First-principles data

- La$_7$SiBi$_2$N$_2$ (I4/mmm): r2SCAN+rVV10 NN La–N separation 2.42 Å, NN La–Si separation 3.40 Å, NN La–Bi separation 3.42 Å
- AlGa$_3$Pt$_4$Sr$_2$ (P-4m2): DFT (r2SCAN) NN Pt–Al separation 2.55 Å, NN Pt–Ga separation 2.55 Å, NN Sr–Ga separation 3.27 Å
- BaSr2Ca2 (P4/mbm): DFT (r2SCAN) NN Sr–Ca separation 3.92 Å, Ba–Ba nearest-neighbor distance 4.39 Å
- La2Fe2Ge2N (C2/m): DFT (r2SCAN) NN Fe–N separation 1.85 Å, NN Fe–Ge separation 2.45 Å, NN La–N separation 2.70 Å
- monoclinic Rb3KTl2F6 (C2/m, #12): DFT (r2SCAN) NN K–F separation 2.71 Å, NN Rb–F separation 2.78 Å, NN Tl–F separation 2.78 Å
- C$_{26}$H$_{31}$N$_3$O$_6$ (P1): r2SCAN+rVV10 NN H–N separation 1.01 Å, NN C–H separation 1.08 Å, NN C–O separation 1.21 Å, N–N nearest-neighbor distance 1.36 Å, NN C–N separation 1.37 Å, C–C nearest-neighbor distance 1.39 Å
- Bi4Ti3O12 (Pc): DFT (r2SCAN) NN Ti–O separation 1.75 Å, NN Bi–O separation 2.19 Å
- Tl$_2$K$_2$Se$_2$S (C2/m): r2SCAN+rVV10 NN Tl–S separation 2.65 Å, NN Tl–Se separation 2.86 Å, NN K–S separation 3.14 Å